Calculations on NbGeAs in P4/nmm with r2SCAN yield a volume of the unit cell of 102.2 Å³, a number of formula units Z of 2 and a volume per atom of 17.04 Å³. With r2SCAN, we obtain for Ag16Mg7CdGe8O32 in I-4 a unit cell volume (128 atoms) of 1778 Å³. Calculations on Pb2CdSnTe4 in R3m with PET-MAD-S 1.6 (machine-learned potential) yield a cell volume V (hexagonal axes, Z = 3) of 783.9 Å³. With HSE06, we obtain for BeZnGe2As4 in I-4 a volume of the conventional unit cell (Z = 2) of 338.6 Å³. Calculations on Ba2CaGeTe4 in P2/m with SevenNet-l3i5 (machine-learned potential) yield a unit cell volume (8 atoms) of 296.0 Å³. With r2SCAN, we obtain for FeCu2Al7 in P4/mnc a unit cell volume (Z = 4) of 575.2 Å³. With PBE, we obtain for Sc3AlB2N6 in Cm a cell volume V of 304.2 Å³, a number of formula units Z of 2 and a volume per atom of 12.67 Å³. With r2SCAN, we obtain for YCoGa3Ge in I4/mmm a volume of the unit cell of 405.6 Å³ and a number of atoms in the cell of 24. Calculations on GdPuO4 in I41/amd with r²SCAN+U yield a unit cell volume (Z = 4) of 307.4 Å³. Calculations on potassium tellurate in I4/mmm with HSE06 yield a unit cell volume (Z = 2) of 209.2 Å³ and a volume per atom of 14.94 Å³. Calculations on NiRu2PtAl4 in R-3m with r2SCAN yield a cell volume V (hexagonal axes) of 313.0 Å³, a number of formula units Z of 3 and a volume per atom of 13.04 Å³. With MS2, we obtain for GaAlN2 in P3m1 a unit cell volume (4 atoms) of 43.18 Å³. With PBEsol, we obtain for In3Al2N2P3 in R3m a conventional cell volume (hexagonal axes, Z = 3) of 573.6 Å³. With PET-OMat-S (machine-learned potential), we obtain for CrIr2Pd in R-3m a volume of the conventional unit cell (hexagonal axes) of 168.6 Å³, a number of atoms in the cell of 12 and a volume per atom of 14.05 Å³. Calculations on MnFeIrPt in P4mm with PBE yield a unit cell volume of 55.44 Å³ and a number of formula units Z of 1. Calculations on Co2PtFe8 in C2/m with MACE-MPA-0 (machine-learned potential) yield a volume of the unit cell of 269.9 Å³ and a number of atoms in the cell of 22.